Calculated properties

triclinic Ag2NaICl6 (P1) / r2SCAN+rVV10 / dNN(Ag–Cl): 2.52 Å / dNN(I–Cl): 2.52 Å / dNN(Na–Cl): 2.64 Å
orthorhombic GaAl2Ag3Au3Y3 (Imm2) / DFT (PBEsol) / lattice parameter a: 4.748 Å / b-axis length: 14.28 Å / cell parameter along the c axis: 6.752 Å / ρ: 9.469 g/cc / average nearest-neighbor distance: 2.849 Å / shortest bond length from Ag to its first coordination sphere: 2.837 Å
monoclinic SrPdP2O8 (C2/c) / r2SCAN meta-GGA / elastic constant C44: 59.2 GPa / elastic constant C55: 36.9 GPa / elastic constant C66: 52.4 GPa / elastic constant C15: 13.5 GPa / elastic constant C25: 11.6 GPa / elastic constant C35: 11.7 GPa
ScAsS4 (P-1) / HSE06 hybrid DFT / calculated Eg^dir: 2.17 eV / calculated band gap with SOC: 2.13 eV
cubic IrSbTe (P213), N_Te center / HSE06 hybrid DFT (remark: further charges may be stable) / ε(3+/0) − Ev: 0.04 eV / Ec − ε(3+/0): 1.22 eV / ε(0/-) − Ev: 0.62 eV / Ec − ε(0/-): 0.64 eV
monoclinic Na(CH4ON2)Cl·H2O (C2) / r2SCAN meta-GGA / powder d_eff: 0.36 pm/V / d_max for E(2ω) ∥ E(ω): 0.57 pm/V / Miller's ratio: 0.160 pm/V
a-B45C5N40H10 (density 2.497 g/cm³) / r2SCAN+rVV10 (remark: a learned potential made the glass) / Cahill-Pohl minimum thermal conductivity at 300 K: 1.9 W/m·K / high-temperature minimum thermal conductivity (Cahill model): 3.6 W/m·K / vL: 11.5 km/s / vT: 6.66 km/s
Fe3CoCuAl5 (Pm), double counting: fixed, bands: r2scan, kelvin: 600 / r2SCAN+DMFT at 600 K with a fixed double counting, paramagnetic / DMFT gap in the paramagnetic phase: 0.0 eV / largest screened local moment along one axis from paramagnetic DMFT: 0.64 Bohr magnetons / largest single-axis instantaneous local moment from dynamical mean-field theory: 1.74 Bohr magnetons